{"formula": "Y12Fe6Ge", "sg": "Im-3", "xc": "r2SCAN meta-GGA", "PDOS(EF) of yttrium 4d orbitals per eV per atom of Y": 0.83, "PDOS(EF) of iron 3d orbitals per eV per atom of Fe": 0.64, "PDOS(EF) of germanium 4s orbitals per eV per atom of Ge": 0.016, "PDOS(EF) of germanium 4p orbitals per eV per atom of Ge": 0.30}
{"formula": "BaCu5Si2", "sg": "Immm", "xc": "r2SCAN meta-GGA", "PDOS(EF) of barium 5d orbitals per eV per atom of Ba": 0.55, "PDOS(EF) of copper 3d orbitals per eV per atom of Cu": 0.087, "PDOS(EF) of silicon 3p orbitals per eV per atom of Si": 0.33}
{"formula": "SrC", "sg": "C2/m, no. 12", "xc": "r2SCAN+rVV10", "PDOS(EF) of strontium 4d orbitals per eV per atom of Sr": 0.68, "PDOS(EF) of carbon 2p orbitals per eV per atom of C": 0.22}
{"formula": "Sc5Rh4Pd", "sg": "P4/mmm, no. 123", "xc": "r2SCAN meta-GGA", "PDOS(EF) of scandium 3d orbitals per eV per atom of Sc": 0.33, "PDOS(EF) of rhodium 4d orbitals per eV per atom of Rh": 0.32, "PDOS(EF) of palladium 4d orbitals per eV per atom of Pd": 0.27}
{"formula": "Ti13S24", "sg": "P-1, no. 2", "xc": "r2SCAN meta-GGA", "PDOS(EF) of titanium 3d orbitals per eV per atom of Ti": 0.91, "PDOS(EF) of sulfur 3p orbitals per eV per atom of S": 0.096}
{"formula": "MnPt4Cu", "sg": "P2_1/m, no. 11", "xc": "r2SCAN meta-GGA", "PDOS(EF) of manganese 3d orbitals per eV per atom of Mn": 0.22, "PDOS(EF) of platinum 5d orbitals per eV per atom of Pt": 0.68, "PDOS(EF) of copper 3d orbitals per eV per atom of Cu": 0.19}
{"formula": "CaCuZn", "sg": "Pmma, no. 51", "xc": "r2SCAN meta-GGA", "PDOS(EF) of calcium 3d orbitals per eV per atom of Ca": 0.49, "PDOS(EF) of copper 3d orbitals per eV per atom of Cu": 0.065, "PDOS(EF) of zinc 3d orbitals per eV per atom of Zn": 0.006}
{"formula": "Ba2PtIn", "sg": "Amm2", "xc": "r2SCAN meta-GGA", "PDOS(EF) of barium 5d orbitals per eV per atom of Ba": 0.79, "PDOS(EF) of platinum 5d orbitals per eV per atom of Pt": 0.25, "PDOS(EF) of indium 5s orbitals per eV per atom of In": 0.025, "PDOS(EF) of indium 5p orbitals per eV per atom of In": 1.12}
{"formula": "CaLaNi17", "sg": "R3m, no. 160", "xc": "r2SCAN meta-GGA", "PDOS(EF) of calcium 3d orbitals per eV per atom of Ca": 0.12, "PDOS(EF) of lanthanum 5d orbitals per eV per atom of La": 0.22, "PDOS(EF) of lanthanum 4f orbitals per eV per atom of La": 0.038, "PDOS(EF) of nickel 3d orbitals per eV per atom of Ni": 0.95}
{"formula": "Pr7Ni2Si5", "sg": "Pnma, no. 62", "xc": "r2SCAN meta-GGA", "PDOS(EF) of praseodymium 5d orbitals per eV per atom of Pr": 0.82, "PDOS(EF) of nickel 3d orbitals per eV per atom of Ni": 0.52, "PDOS(EF) of silicon 3p orbitals per eV per atom of Si": 0.28}
{"formula": "Cu3ZnCo4O12", "sg": "Im-3, no. 204", "xc": "r2SCAN+U", "PDOS(EF) of copper 3d orbitals per eV per atom of Cu": 0.018, "PDOS(EF) of zinc 3d orbitals per eV per atom of Zn": 0.020, "PDOS(EF) of cobalt 3d orbitals per eV per atom of Co": 0.48, "PDOS(EF) of oxygen 2p orbitals per eV per atom of O": 0.37}
{"formula": "MgZr4Cu", "sg": "P4/mmm, no. 123", "xc": "r2SCAN meta-GGA", "PDOS(EF) of zirconium 4d orbitals per eV per atom of Zr": 0.72, "PDOS(EF) of copper 3d orbitals per eV per atom of Cu": 0.080}
{"formula": "SrPt4Si4", "sg": "I422, no. 97", "xc": "r2SCAN meta-GGA", "PDOS(EF) of strontium 4d orbitals per eV per atom of Sr": 0.24, "PDOS(EF) of platinum 5d orbitals per eV per atom of Pt": 0.067, "PDOS(EF) of silicon 3p orbitals per eV per atom of Si": 0.093}
{"formula": "PdTeSe", "sg": "P2_1/m, no. 11", "xc": "r2SCAN meta-GGA", "PDOS(EF) of palladium 4d orbitals per eV per atom of Pd": 0.32, "PDOS(EF) of tellurium 5s orbitals per eV per atom of Te": 0.037, "PDOS(EF) of tellurium 5p orbitals per eV per atom of Te": 0.37, "PDOS(EF) of selenium 4p orbitals per eV per atom of Se": 0.43}
{"formula": "VCrNi6", "sg": "Amm2, no. 38", "xc": "r2SCAN meta-GGA", "PDOS(EF) of vanadium 3d orbitals per eV per atom of V": 0.84, "PDOS(EF) of chromium 3d orbitals per eV per atom of Cr": 1.06, "PDOS(EF) of nickel 3d orbitals per eV per atom of Ni": 0.72}
{"formula": "Au8ZnGa2", "sg": "P-1", "xc": "r2SCAN meta-GGA", "PDOS(EF) of gold 5d orbitals per eV per atom of Au": 0.064, "PDOS(EF) of zinc 3d orbitals per eV per atom of Zn": 0.004, "PDOS(EF) of gallium 4s orbitals per eV per atom of Ga": 0.090, "PDOS(EF) of gallium 4p orbitals per eV per atom of Ga": 0.31}
{"formula": "MoMnCo6", "sg": "Pmm2, no. 25", "xc": "r2SCAN meta-GGA", "PDOS(EF) of molybdenum 4d orbitals per eV per atom of Mo": 0.69, "PDOS(EF) of manganese 3d orbitals per eV per atom of Mn": 0.49, "PDOS(EF) of cobalt 3d orbitals per eV per atom of Co": 0.77}
{"formula": "TiMnPd14", "sg": "P4/mmm", "xc": "r2SCAN meta-GGA", "PDOS(EF) of titanium 3d orbitals per eV per atom of Ti": 0.35, "PDOS(EF) of manganese 3d orbitals per eV per atom of Mn": 0.13, "PDOS(EF) of palladium 4d orbitals per eV per atom of Pd": 0.87}
{"formula": "Pt4GaBi5", "sg": "C2/m, no. 12", "xc": "r2SCAN meta-GGA", "PDOS(EF) of platinum 5d orbitals per eV per atom of Pt": 0.23, "PDOS(EF) of gallium 4s orbitals per eV per atom of Ga": 0.089, "PDOS(EF) of gallium 4p orbitals per eV per atom of Ga": 0.24, "PDOS(EF) of bismuth 6s orbitals per eV per atom of Bi": 0.033, "PDOS(EF) of bismuth 6p orbitals per eV per atom of Bi": 0.48}
{"formula": "Sr3Cu2Ge4", "sg": "C2/m, no. 12", "xc": "r2SCAN meta-GGA", "PDOS(EF) of strontium 4d orbitals per eV per atom of Sr": 0.43, "PDOS(EF) of copper 3d orbitals per eV per atom of Cu": 0.15, "PDOS(EF) of germanium 4s orbitals per eV per atom of Ge": 0.017, "PDOS(EF) of germanium 4p orbitals per eV per atom of Ge": 0.43}
{"formula": "URhAl", "sg": "P-62m, no. 189", "xc": "r2SCAN meta-GGA", "PDOS(EF) of uranium 6d orbitals per eV per atom of U": 0.42, "PDOS(EF) of uranium 5f orbitals per eV per atom of U": 1.32, "PDOS(EF) of rhodium 4d orbitals per eV per atom of Rh": 0.20, "PDOS(EF) of aluminum 3p orbitals per eV per atom of Al": 0.25}
{"formula": "ZrZn3", "sg": "Pmmn, no. 59", "xc": "r2SCAN meta-GGA", "PDOS(EF) of zirconium 4d orbitals per eV per atom of Zr": 1.52, "PDOS(EF) of zinc 3d orbitals per eV per atom of Zn": 0.017}
{"formula": "Co2Ni7Pt2", "sg": "C2/m, no. 12", "xc": "r2SCAN meta-GGA", "PDOS(EF) of cobalt 3d orbitals per eV per atom of Co": 0.93, "PDOS(EF) of nickel 3d orbitals per eV per atom of Ni": 1.10, "PDOS(EF) of platinum 5d orbitals per eV per atom of Pt": 0.61}
{"formula": "BaPd2Si4", "sg": "I4/mmm, no. 139", "xc": "r2SCAN meta-GGA", "PDOS(EF) of barium 5d orbitals per eV per atom of Ba": 0.42, "PDOS(EF) of palladium 4d orbitals per eV per atom of Pd": 0.30, "PDOS(EF) of silicon 3p orbitals per eV per atom of Si": 0.54}